Simulation summary

r²SCAN run on eta-Ti4Cu2O finished: volume of the conventional unit cell (Z = 16) = 1477 Å³
r²SCAN run on SrLuCuSe3 (space group Cmcm, No. 63) finished: cell volume V = 571.9 Å³, number of formula units Z = 4
CHGNet 0.3.0 (machine-learned potential) run on CO2 (space group P3121, No. 152) finished: conventional cell volume (Z = 3) = 66.49 Å³
PBE run on TiVO4 (space group Cmmm) finished: unit cell volume (12 atoms) = 125.2 Å³
HSE06 run on Pt2SeSO8 (space group Amm2, No. 38) finished: unit-cell volume (Z = 2) = 283.7 Å³
PBEsol run on Al3BN3Sb (space group P3m1, No. 156) finished: conventional cell volume = 101.0 Å³, number of formula units Z = 1
LDA run on C18H10Cl2O2S2 (space group P21/c, No. 14) finished: volume of the conventional unit cell = 680.4 Å³, number of formula units Z = 2
rev-vdW-DF2 run on GeSb2S2Te2 (space group R3m, No. 160) finished: cell volume (hexagonal axes) = 569.0 Å³, number of atoms in the cell = 21
optPBE-vdW run on MgAu2O4 (space group I41/a, No. 88) finished: unit cell volume (Z = 4) = 342.9 Å³, volume per atom = 12.25 Å³
PBE run on TaNb4 (space group Fmmm, No. 69) finished: volume of the conventional unit cell = 362.7 Å³, number of formula units Z = 4, volume per atom = 18.13 Å³
PET-OMat-S (machine-learned potential) run on V5Te4 (space group I4/m, No. 87) finished: unit cell volume = 373.7 Å³, number of formula units Z = 2
PBE+D3(BJ) run on NiTiCl6 (space group R3, No. 146) finished: volume of the conventional unit cell (hexagonal axes, Z = 3) = 535.2 Å³, volume per atom = 22.30 Å³
r²SCAN run on VMo3 (space group Fm-3m, No. 225) finished: volume of the unit cell (16 atoms) = 239.8 Å³
r²SCAN run on IrMoO6 (space group P21/c, No. 14) finished: unit cell volume (16 atoms) = 203.4 Å³
PET-MAD-S 1.6 (machine-learned potential) run on Ti4PdPt3Si4 (space group P-43m, No. 215) finished: cell volume V (12 atoms) = 201.0 Å³
r2SCAN+D3(BJ)+SOC run on Zn4S3Te (space group Amm2, No. 38) finished: cell volume = 341.6 Å³, number of formula units Z = 2